Fr2LaInCl6 (space group Fm-3m) was studied in r2SCAN+rVV10, where its electric field gradient (EFG) Vzz at francium nuclei equals 0.00 ×10²¹ V/m², its electric field gradient (EFG) Vzz at lanthanum nuclei equals 0.00 ×10²¹ V/m², its electric field gradient (EFG) Vzz at indium nuclei equals 0.00 ×10²¹ V/m², its electric field gradient (EFG) Vzz at chlorine nuclei equals 1.96 ×10²¹ V/m², its chlorine electric field gradient (EFG) asymmetry parameter equals 0.00 and its modulus of the chlorine nuclear quadrupole coupling e²Qq/h equals 3.88 MHz. tetragonal Ag4Pd5Zn (space group #123) was studied in r2SCAN, where its orbital-resolved DOS at EF for Pd 4d (eV⁻¹ per Pd atom) equals 0.33, its orbital-resolved DOS at EF for Ag 4d (eV⁻¹ per Ag atom) equals 0.063 and its orbital-resolved DOS at EF for Zn 3d (eV⁻¹ per Zn atom) equals 0.007.